DFT results

## Ge5 S2 Se3 (I4/mmm, #139)
DFT-PBEsol results
unit cell volume: 410.8 Å³
number of formula units Z: 2
volume per atom: 20.54 Å³

## Mg2 Pb1 S4 Sn1 (P2/m, #10)
DFT-PBEsol results
unit cell volume: 169.6 Å³
number of formula units Z: 1

## Cd3 La2 O12 Sn3 (P-1, #2)
DFT-r2SCAN results
unit cell volume (Z = 1): 265.8 Å³

## O4 Pb1 Zr1 (I-4m2, #119)
DFT-PBEsol results
unit cell volume: 182.3 Å³
number of atoms in the cell: 12

## Au1 Br2 Cl2 Rb2 (P-1, #2)
r²SCAN+rVV10 results
unit cell volume: 229.9 Å³
number of atoms in the cell: 7

## As1 Cu3 O8 Zn1 (R3m, #160)
DFT-r2SCAN results
unit cell volume (hexagonal axes, 39 atoms): 417.3 Å³

## O7 Si1 Ti1 Y2 (Cm, #8)
DFT-r2SCAN results
unit cell volume (Z = 2): 305.1 Å³

## B2 CoAl (Pm-3m)
r²SCAN+rVV10 results
unit cell volume (2 atoms): 22.35 Å³

## Ge12 Pt19 (C2, #5)
DFT-r2SCAN results
unit cell volume (62 atoms): 1031 Å³

## Ag5 Au3 Sn8 (Pm, #6)
MACE-MPA-0 (machine-learned potential) results
unit cell volume: 384.7 Å³
number of formula units Z: 1

## Hf2 Sb4 Ta3 (Cm, #8)
PET-MAD-S 1.6 (machine-learned potential) results
unit cell volume: 396.6 Å³
number of atoms in the cell: 18

## Cd3 Hg1 S3 Te1 (R3m, #160)
Stillinger-Weber (force field) results
unit cell volume (hexagonal axes): 642.6 Å³
number of formula units Z: 3

## Nb5 O15 Sr4 (C2/m, #12)
DFT-r2SCAN results
unit cell volume (48 atoms): 642.7 Å³

## In2 Ni1 Y1 (Cmcm, #63)
DFT-r2SCAN results
unit cell volume: 329.4 Å³
number of formula units Z: 4
volume per atom: 20.59 Å³

## Ga2 Ge1 Te4 (I-4, #82)
MS1 results
unit cell volume: 477.0 Å³
number of atoms in the cell: 14

## Au1 Lu1 Mg1 S3 (R3m, #160)
HSEsol results
unit cell volume (hexagonal axes): 431.6 Å³
number of formula units Z: 3

## Sn3Sb2 (Pn-3m)
DFT-PBEsol results
unit cell volume: 351.5 Å³
number of formula units Z: 2

## At2 H4 Li5 Na1 (C222, #21)
r²SCAN+D3(BJ)-ATM results
unit cell volume: 376.1 Å³
number of formula units Z: 2
volume per atom: 15.67 Å³

## CsRbPdSi2 (P3m1)
DFT-HSE06 results
unit cell volume (Z = 1): 218.9 Å³
volume per atom: 43.77 Å³

## Ba1 Bi1 S3 (P-1, #2)
DFT-PBEsol results
unit cell volume: 272.2 Å³
number of atoms in the cell: 10
volume per atom: 27.22 Å³

## Ag1 Au1 Ca1 Ge1 Te4 (I-4, #82)
PET-MAD-S 1.6 (machine-learned potential) results
unit cell volume: 544.1 Å³
number of atoms in the cell: 16
volume per atom: 34.00 Å³

## Cs2 O5 P2 S1 (Imm2, #44)
MACE-MPA-0+D3(BJ) (machine-learned potential) results
unit cell volume (Z = 2): 461.1 Å³

## Cu6 In6 Zr1 (Immm, #71)
DFT-r2SCAN results
unit cell volume: 440.7 Å³
number of formula units Z: 2

## InAl3As3Bi (Amm2)
DFT-HSE06 results
unit cell volume (16 atoms): 420.3 Å³